DFT results

Q: What does PBE give for zinc blende InSb [F-43m]?
A: The unit cell volume is 292.1 Å³ and the number of formula units Z is 4.

Q: What does r2SCAN+rVV10 give for Bi3GaS6 [P21/m]?
A: The unit cell volume (20 atoms) is 473.6 Å³.

Task: estimate the r2SCAN+U result for NaUI4Br2 [C2].
Answer: unit cell volume 672.2 Å³ and number of formula units Z 2

Q: What does optB86b-vdW give for Ba4InO (barium indium oxide) [Cmcm]?
A: The unit cell volume is 863.3 Å³ and the number of formula units Z is 4.